DFT results

At the r²SCAN+SOC level, monoclinic Lu<sub>2</sub>InSn<sub>3</sub>O<sub>6</sub> in C2/m shows a volume of the unit cell (Z = 2) of 391.5 Å³.
According to DFT (r2SCAN), orthorhombic Eu<sub>2</sub>B<sub>5</sub>O<sub>9</sub>Cl in Pnn2 has a volume of the unit cell of 835.7 Å³ and a number of formula units Z of 4.